Computed values

r2SCAN predicts that In7GaSe8 (space group R3m) has a density of 5.19 g cm⁻³, an energy relative to the most stable decomposition products of 8 meV atom⁻¹ and a cohesive energy E$_{c}$ of 3.17 eV/atom. r2SCAN+rVV10 gives LiYbSb (space group Pnma, no. 62) a density of 7.20 g cm⁻³, an energy relative to the most stable decomposition products of -67 meV atom⁻¹, a cohesive energy E$_{c}$ of 3.28 eV/atom and a density of states at the Fermi level of 0.30 per eV per atom. SCAN gives aluminum monoxycarbide (Al$_{2}$CO) (space group Pmc2$_{1}$, no. 26) a density of 3.09 g cm⁻³. When Al2CO (wurtzite, P63mc) is measured, the density is 3.09 g/cm³ (X-ray density). r2SCAN+rVV10 predicts that ZrOSCl$_{6}$ (space group P2$_{1}$/c, no. 14) (remark: elastically unstable) has a density of 2.34 g cm⁻³.